Calculated properties

DFT (PBEsol) predicts that neutral Ge on the Sn site (site 1 of 3) in ordered Sn0.5Ge0.5 [No. 187] (36-atom cell, Ge-rich) has a formation energy of 0.20 eV.
DFT (r2SCAN) gives a neutral vacancy on the Sc sublattice in cubic scandium dodecaboride (Sc-rich) a formation energy of 5.12 eV.
DFT (PBEsol) predicts that a neutral Rh vacancy in Hf2TiRh2NiAl3 [Amm2] (27-atom cell, from the pure elements) has a formation energy of 3.11 eV.
DFT (r2SCAN) gives a neutral Zn vacancy in Zn9Ga2Al [P4/mmm] (site 2e at 0 0.5 0.5, Zn-rich) a formation energy of 0.17 eV.
DFT (r2SCAN) predicts that a neutral Sn vacancy in SnP3 [R-3m] (Sn-rich) has a formation energy of 0.91 eV.
hybrid DFT (HSE06) gives neutral Ga on the Ca site in Ca2Ni2GaC [No. 71] (24-atom cell, from the pure elements) (remark: doubtful: it includes the strain energy of another functional's geometry) a formation energy of 1.81 eV.
SCAN predicts that a neutral In vacancy (next to 1 As and 3 P) in In2Ga5P2As5 [Cm] (42-atom cell, from the pure elements) (remark: doubtful: it includes the strain energy of another functional's geometry) has a formation energy of 4.24 eV.
r2SCAN+rVV10 predicts that a neutral vacancy on the Ba sublattice in barium hydride iodide [No. 129] (Ba-rich) has a formation energy of 4.10 eV.
DFT (r2SCAN) predicts that a neutral vacancy on the W sublattice in TaWMn4 [No. 164] (W-rich) (remark: ends as Mn on W's site beside a vacancy of Mn) has a formation energy of 2.49 eV.
DFT (r2SCAN) gives a neutral vacancy on the O sublattice in Sc2O2(SeO3) [No. 14] (site 4e at 0.45 0.65 0.1, O-rich) a formation energy of 3.00 eV.
DFT (r2SCAN) gives a neutral vacancy on the O sublattice in Bi12SnO20 [No. 197] (O-rich) a formation energy of 2.56 eV.
rVV10 predicts that a neutral vacancy on the Mo sublattice (site 1 of 3) in TaMo3Se7Te [No. 156] (36-atom cell, from the pure elements) has a formation energy of 3.35 eV.
hybrid DFT (HSE06) gives a neutral Pt-on-Mg antisite in Mg3Y3PtSi2 [P-62m] (27-atom cell, from the pure elements) (remark: doubtful: it includes the strain energy of another functional's geometry) a formation energy of -0.77 eV.
optB88-vdW predicts that neutral P on the Sb site in ordered Ga0.5Al0.5P0.5Sb0.5 [No. 10] (32-atom cell, from the pure elements) (remark: doubtful: it includes the strain energy of another functional's geometry) has a formation energy of -1.08 eV.
optB88-vdW gives a neutral Hf self-interstitial in HfSeTe [No. 12] (36-atom cell, from the pure elements) (remark: doubtful: it includes the strain energy of another functional's geometry) a formation energy of -0.22 eV.
DFT (PBEsol) predicts that a neutral Ru vacancy in TiRu2Al [P4/mmm] (32-atom cell, from the pure elements) has a formation energy of 2.37 eV.